Calculated properties

## LaMgNi2Zn2 [P-3m1]
DFT (r2SCAN) results
Drude plasma energy ħΩ_p: 4.02 eV
Fermi velocity vF (rms): 5.15 ×10⁵ m/s
bulk resistivity × electron mean free path: 16.6 ×10⁻¹⁶ Ω m²
plasma frequency along the direction where it is lowest: 2.92 eV
largest principal value of ωp: 4.47 eV
ρλ product along the best axis: 13.6 ×10⁻¹⁶ Ω m²

## Sr4PdSn [C2/c], 119Sn Mössbauer spectrum
DFT (r2SCAN) results
chemical isomer shift of tin relative to SnO2 or CaSnO3: 1.94 mm/s
quadrupole splitting (QS) at the Sn site: -0.85 mm/s
Vzz at the Sn nucleus: 10.2 ×10²¹ V/m²
Sn quadrupolar asymmetry parameter ηQ: 0.10

## NiPtSi2 [P2_1/m]
DFT (r2SCAN) results
average phonon frequency of the Ni atoms: 188 cm-1
average phonon frequency of the Pt atoms: 121 cm-1
average phonon frequency of the Si atoms: 305 cm-1

## BaCa8As6 [R-3]
DFT-PBEsol results
lowest q = 0 optical phonon frequency ν_opt (minus sign if imaginary): 65.89 cm-1
orientationally averaged electronic relative permittivity εr,∞: 7.894
static refractive index n(0) averaged over directions: 2.810